r2SCAN gives PdAuAl4 (P4/mmm) a width of the clear window above the lowest plasmon of 0.00 eV, a width of the hyperbolic range of photon energy of 0.00 eV, a chroma C* of 57, a lightness L* of 88, a redness a* of 2 and a yellowness b* of 57.